HfSSe, sheet by DFT (PBEsol) -> mean in-plane stiffness (2D Young's modulus) 75.92 N/m